First-principles data

Within r2SCAN meta-GGA, the 121Sb Mössbauer spectrum of Sr3Ni4Sb4 (space group I-43m) is found to have a Sb isomer shift δ (vs. InSb) of 1.49 mm/s and a quadrupole coupling eQV_zz at the Sb site of -0.03 mm/s.

Antimony-121 Mössbauer spectra of Pt₇InSb₂ (space group #139) was studied in r2SCAN meta-GGA, where its Sb isomer shift δ (vs. InSb) equals 2.51 mm/s, its quadrupole coupling eQV_zz at the Sb site equals 1.44 mm/s, its principal component of the electric field gradient at the antimony site equals -3.29 ×10²¹ V/m² and its Sb-site field-gradient asymmetry parameter equals 0.00.

Antimony-121 Mössbauer spectra of pyrochlore manganese pyroantimonate was studied in r2SCAN meta-GGA, where its Sb isomer shift δ (vs. InSb) equals 8.90 mm/s, its quadrupole coupling eQV_zz at the Sb site equals -0.20 mm/s, its principal component of the electric field gradient at the antimony site equals 0.45 ×10²¹ V/m² and its Sb-site field-gradient asymmetry parameter equals 0.01.

Within r2SCAN meta-GGA, antimony-121 Mössbauer spectra of Sc₂Pd₉Sb (space group #123) is found to have a Sb isomer shift δ (vs. InSb) of 0.37 mm/s, a quadrupole coupling eQV_zz at the Sb site of -1.12 mm/s, a principal component of the electric field gradient at the antimony site of 2.56 ×10²¹ V/m² and a Sb-site field-gradient asymmetry parameter of 0.00.